First-principles data

Ir7 La3 Rh2 (space group R-3m) was studied in r2SCAN, where its CIE 1976 lightness equals 84, its redness (a*) equals 0.00, its CIELAB yellow-blue coordinate b* equals 4 and its CIELAB chroma equals 4.
Br6 I1 Ir1 (space group C2/m) was studied in r²SCAN+rVV10, where its CIE 1976 lightness equals 49, its redness (a*) equals 5, its CIELAB yellow-blue coordinate b* equals -1 and its CIELAB chroma equals 5.
LaAl3Si2 (space group P6/mmm) was studied in r2SCAN, where its CIE 1976 lightness equals 84, its redness (a*) equals 3, its CIELAB yellow-blue coordinate b* equals -2 and its CIELAB chroma equals 3.
Cr1 Pt1 Zn2 (space group Fm-3m) was studied in r2SCAN, where its CIE 1976 lightness equals 77, its redness (a*) equals 4, its CIELAB yellow-blue coordinate b* equals 1 and its CIELAB chroma equals 4.
YIr2AlB (space group Cmcm) was studied in r2SCAN, where its CIE 1976 lightness equals 73, its redness (a*) equals 2, its CIELAB yellow-blue coordinate b* equals 2 and its CIELAB chroma equals 3.
Bi1 Sb2 Sn1 (space group R-3m) was studied in r²SCAN+rVV10, where its CIE 1976 lightness equals 97, its redness (a*) equals 0.00, its CIELAB yellow-blue coordinate b* equals 0.00 and its CIELAB chroma equals 0.00.
Within r2SCAN, Mg1 Pd14 Sc1 (space group P4/mmm) is found to have a CIE 1976 lightness of 83, a redness (a*) of 1, a CIELAB yellow-blue coordinate b* of 4 and a CIELAB chroma of 4.
Ir1 Mn1 Ni6 (space group P4/mmm) was studied in r2SCAN, where its CIE 1976 lightness equals 84, its redness (a*) equals 1, its CIELAB yellow-blue coordinate b* equals 1 and its CIELAB chroma equals 1.
Y6RuAg5 (space group Cmmm) was studied in r2SCAN, where its CIE 1976 lightness equals 73, its redness (a*) equals 2, its CIELAB yellow-blue coordinate b* equals 3 and its CIELAB chroma equals 4.
Nb2 Ti1 V1 (space group P4/mmm) was studied in r2SCAN, where its CIE 1976 lightness equals 78, its redness (a*) equals 0.00, its CIELAB yellow-blue coordinate b* equals -4 and its CIELAB chroma equals 4.
SrNi2Si3 (space group Cmcm) was studied in r2SCAN, where its CIE 1976 lightness equals 78, its redness (a*) equals 2, its CIELAB yellow-blue coordinate b* equals 7 and its CIELAB chroma equals 8.
Ca2 La2 Pt3 (space group R-3m) was studied in r2SCAN, where its CIE 1976 lightness equals 68, its redness (a*) equals 2, its CIELAB yellow-blue coordinate b* equals -5 and its CIELAB chroma equals 6.
Within r2SCAN, Ag1 In1 Ti4 (space group Cmmm) is found to have a CIE 1976 lightness of 81, a redness (a*) of -2, a CIELAB yellow-blue coordinate b* of 4 and a CIELAB chroma of 5.
Within r²SCAN+rVV10, Ca3 Mg1 Se8 Y3 (space group R-3m) is found to have a CIE 1976 lightness of 47, a redness (a*) of -1, a CIELAB yellow-blue coordinate b* of -7 and a CIELAB chroma of 7.
Ce2 N6 Nb1 Re1 (space group P21/c) was studied in r2SCAN, where its CIE 1976 lightness equals 72, its redness (a*) equals -1, its CIELAB yellow-blue coordinate b* equals -1 and its CIELAB chroma equals 1.
Within r2SCAN, Rh4 Sb3 Sr2 (space group Cmce) is found to have a CIE 1976 lightness of 76, a redness (a*) of -3, a CIELAB yellow-blue coordinate b* of 10 and a CIELAB chroma of 10.